CuAuPtTi (I-4m2); r²SCAN+SOC; mean Fermi velocity 1.764 10⁵ m/s
HfPd (P4/nmm); SOGGA (remark: doubtful); mean Fermi velocity 2.784 10⁵ m/s
NiBa (P63/mmc); PBEsol (remark: doubtful); mean Fermi velocity 2.334 10⁵ m/s
InZrSi2 (P4/mmm); optB88-vdW (remark: doubtful); mean Fermi velocity 5.986 10⁵ m/s
TiC (P-6m2); r2SCAN (remark: doubtful); mean Fermi velocity 2.520 10⁵ m/s
W2IrCu (Cmmm); optB88-vdW (remark: doubtful); mean Fermi velocity 4.402 10⁵ m/s
HfPo (F-43m); HSE06 (remark: doubtful); mean Fermi velocity 2.633 10⁵ m/s
BeZn2 (I4/mmm); HSE06 (remark: doubtful); mean Fermi velocity 12.21 10⁵ m/s
ZnAuNi2 (I4/mmm), -2.25% biaxial strain in the (001) plane; TPSS; mean Fermi velocity 3.171 10⁵ m/s
ZnCa3 (P-6m2); LDA (VWN) (remark: doubtful); mean Fermi velocity 2.381 10⁵ m/s
RhRuZrSc (F-43m); HSE06 (remark: doubtful); mean Fermi velocity 5.278 10⁵ m/s